Task: estimate the r²SCAN result for tetragonal Cr1 Ni2 Pt1 (P4/mmm, #123).
Answer: second-order elastic constant C11 308 GPa, second-order elastic constant C12 147 GPa, second-order elastic constant C13 150 GPa, second-order elastic constant C33 292 GPa, second-order elastic constant C44 147 GPa and second-order elastic constant C66 134 GPa

Q: What does r²SCAN give for hexagonal Al3 Ge2 Hf3 Ir1 (P-62m, #189)?
A: The second-order elastic constant C11 is 184 GPa, the second-order elastic constant C12 is 109 GPa, the second-order elastic constant C13 is 110 GPa, the second-order elastic constant C33 is 247 GPa and the second-order elastic constant C44 is 83.2 GPa.

Q: What does r²SCAN give for monoclinic Al1 C1 Fe2 Mn1 (C2/m, #12)?
A: The second-order elastic constant C46 is 7.0 GPa.

Q: What does r²SCAN give for orthorhombic Sb1 Sc2 Sn1 (Cmcm, #63)?
A: The second-order elastic constant C44 is 18.8 GPa, the second-order elastic constant C55 is 71.6 GPa and the second-order elastic constant C66 is 30.0 GPa.

Task: estimate the r²SCAN result for YSb3O9 (Cmcm).
Answer: second-order elastic constant C44 70.7 GPa, second-order elastic constant C55 10.5 GPa and second-order elastic constant C66 58.3 GPa

Task: estimate the r²SCAN result for rhombohedral Ca1 Rh4 Sc3 (R-3m, #166).
Answer: second-order elastic constant C11 197 GPa, second-order elastic constant C12 91.3 GPa, second-order elastic constant C13 93.8 GPa, second-order elastic constant C33 178 GPa, second-order elastic constant C44 58.7 GPa and second-order elastic constant C14 7.0 GPa

Task: estimate the r²SCAN result for SrMgAg4Ga2 (R-3m).
Answer: second-order elastic constant C11 111 GPa, second-order elastic constant C12 56.1 GPa, second-order elastic constant C13 39.9 GPa, second-order elastic constant C33 61.9 GPa, second-order elastic constant C44 19.2 GPa and second-order elastic constant C14 -14.5 GPa

Task: estimate the r²SCAN result for scheelite-type LiBiF4.
Answer: second-order elastic constant C16 11.1 GPa

Task: estimate the r²SCAN result for monoclinic Cu2 In5 Mg4 (P2/m, #10).
Answer: second-order elastic constant C44 28.1 GPa, second-order elastic constant C55 22.6 GPa, second-order elastic constant C66 22.0 GPa, second-order elastic constant C15 -8.5 GPa, second-order elastic constant C25 2.7 GPa and second-order elastic constant C35 0.4 GPa

Q: What does r²SCAN give for hexagonal Al1 Mg4 Pt2 Si1 (P-6m2, #187)?
A: The second-order elastic constant C11 is 230 GPa, the second-order elastic constant C12 is 96.7 GPa, the second-order elastic constant C13 is 35.1 GPa, the second-order elastic constant C33 is 164 GPa and the second-order elastic constant C44 is 60.9 GPa.

Q: What does r²SCAN give for rhombohedral Nd4 S12 Si3 (R3c, #161)?
A: The second-order elastic constant C11 is 80.9 GPa, the second-order elastic constant C12 is 53.3 GPa, the second-order elastic constant C13 is 40.1 GPa, the second-order elastic constant C33 is 110 GPa, the second-order elastic constant C44 is 25.0 GPa and the second-order elastic constant C14 is 5.3 GPa.

Task: estimate the r²SCAN result for BaSrO2 (R-3m).
Answer: second-order elastic constant C11 141 GPa, second-order elastic constant C12 51.6 GPa, second-order elastic constant C13 54.9 GPa, second-order elastic constant C33 146 GPa, second-order elastic constant C44 49.0 GPa and second-order elastic constant C14 4.6 GPa

Q: What does r²SCAN give for orthorhombic Ga3 N2 Y7 (Cmmm, #65) (remark: elastically unstable)?
A: The second-order elastic constant C11 is 174 GPa, the second-order elastic constant C12 is 42.9 GPa, the second-order elastic constant C13 is 36.3 GPa, the second-order elastic constant C22 is 123 GPa, the second-order elastic constant C23 is 32.1 GPa and the second-order elastic constant C33 is 195 GPa.

Q: What does r²SCAN give for monoclinic La3 Pt4 Si2 (C2/m, #12)?
A: The second-order elastic constant C11 is 143 GPa, the second-order elastic constant C12 is 95.1 GPa, the second-order elastic constant C13 is 85.3 GPa, the second-order elastic constant C22 is 178 GPa, the second-order elastic constant C23 is 107 GPa and the second-order elastic constant C33 is 145 GPa.

Task: estimate the r²SCAN result for InGa12Al6 (R-3m).
Answer: second-order elastic constant C11 84.2 GPa, second-order elastic constant C12 42.0 GPa, second-order elastic constant C13 55.5 GPa, second-order elastic constant C33 94.5 GPa, second-order elastic constant C44 23.4 GPa and second-order elastic constant C14 -7.5 GPa

Q: What does r²SCAN give for spinel CuIn5S8?
A: The second-order elastic constant C11 is 97.8 GPa, the second-order elastic constant C12 is 65.8 GPa and the second-order elastic constant C44 is 42.6 GPa.

Q: What does r²SCAN give for cubic Ir1 Mo1 Ti1 Zr1 (F-43m, #216)?
A: The second-order elastic constant C11 is 354 GPa, the second-order elastic constant C12 is 124 GPa and the second-order elastic constant C44 is 68.6 GPa.

Q: What does r²SCAN give for MoO3 (R3c)?
A: The second-order elastic constant C11 is 69.1 GPa, the second-order elastic constant C12 is -11.6 GPa, the second-order elastic constant C13 is 21.6 GPa, the second-order elastic constant C33 is 153 GPa, the second-order elastic constant C44 is 14.9 GPa and the second-order elastic constant C14 is 11.5 GPa.

Q: What does r²SCAN give for Y6SnP2Se3 (C2/m)?
A: The second-order elastic constant C44 is 74.4 GPa, the second-order elastic constant C55 is 42.9 GPa, the second-order elastic constant C66 is 39.2 GPa, the second-order elastic constant C15 is 17.2 GPa, the second-order elastic constant C25 is -7.9 GPa and the second-order elastic constant C35 is -5.9 GPa.

Task: estimate the r²SCAN result for cubic Al7 Hf1 (Fm-3m, #225).
Answer: second-order elastic constant C11 140 GPa, second-order elastic constant C12 80.2 GPa and second-order elastic constant C44 42.4 GPa

Task: estimate the r²SCAN result for orthorhombic La1 Rh1 Zn2 (Cmcm, #63).
Answer: second-order elastic constant C44 33.4 GPa, second-order elastic constant C55 58.8 GPa and second-order elastic constant C66 11.9 GPa

Q: What does r²SCAN give for MgCu5In2 (P4/mmm)?
A: The second-order elastic constant C11 is 186 GPa, the second-order elastic constant C12 is 34.1 GPa, the second-order elastic constant C13 is 99.1 GPa, the second-order elastic constant C33 is 122 GPa, the second-order elastic constant C44 is 72.8 GPa and the second-order elastic constant C66 is 11.6 GPa.

Task: estimate the r²SCAN result for farringtonite trimagnesium phosphate.
Answer: second-order elastic constant C44 52.1 GPa, second-order elastic constant C55 38.1 GPa, second-order elastic constant C66 42.7 GPa, second-order elastic constant C15 -3.6 GPa, second-order elastic constant C25 -0.9 GPa and second-order elastic constant C35 -16.6 GPa

Task: estimate the r²SCAN result for orthorhombic calcium peroxide (Immm, #71).
Answer: second-order elastic constant C44 37.6 GPa, second-order elastic constant C55 73.6 GPa and second-order elastic constant C66 13.7 GPa